First-principles data

crystal  symmetry  method  4d-projected electron count per Pd site in the occupied bands  band center ε_4d − EF of occupied Pd states [eV]  5d-projected electron count per Pt site in the occupied bands  band center ε_5d − EF of occupied Pt states [eV]  3p-projected electron count per Al site in the occupied bands  band center ε_3p − EF of occupied Al states [eV]
Al5PtPdSr  Imm2  DFT (r2SCAN)  9.3  -4.23  9.1  -4.38  2.2  -3.34